Calculated properties

monoclinic CaOSe2V [#12] by DFT-r2SCAN → spin polarisation of current 29 %